Task: estimate the DFT (r2SCAN) result for Mg2Al3Si2 (No. 12).
Answer: density of states at the Fermi level 0.30 per eV per atom